Simulation summary

Sc3Ir2Zn (Cmmm); DFT (r2SCAN); C_abs/V of a small sphere in water (400–700 nm): 20 μm²/μm³; C_abs/V of a small sphere in water (700–1350 nm): 5.0 μm²/μm³
CaPdAu6 (P4/mmm); DFT (r2SCAN); C_abs/V of a small sphere in water (400–700 nm): 26 μm²/μm³; C_abs/V of a small sphere in water (700–1350 nm): 4.4 μm²/μm³
TaW2 (C2/m); DFT (r2SCAN); C_abs/V of a small sphere in water (400–700 nm): 12 μm²/μm³; C_abs/V of a small sphere in water (700–1350 nm): 4.6 μm²/μm³
La5P4O (I4); r2SCAN+rVV10; C_abs/V of a small sphere in water (400–700 nm): 10 μm²/μm³; C_abs/V of a small sphere in water (700–1350 nm): 5.4 μm²/μm³